Simulation summary

NaAuNpSe3 in Cmcm | r2SCAN+rVV10 | E_coh 4.16 eV/atom | density ρ 7.81 g/cc | ΔHf (incl. SOC) -1.152 eV/atom
Ag₂GeS₃ (110)/HgCdTe₂ (001) [zincblende (100)] interface | r2SCAN+rVV10 with HSE06 band edges | valence band step from HgCdTe₂ to Ag₂GeS₃ -0.28 eV | conduction band step from HgCdTe₂ to Ag₂GeS₃ 0.91 eV